r2SCAN meta-GGA run on tetragonal O8 Pb1 Zr3 in I-42m, #121 finished: rms displacement along one axis at 0 K (Pb) = 0.030 Å, rms displacement along one axis at 0 K (Zr) = 0.034 Å, rms displacement along one axis at 0 K (O) = 0.058 Å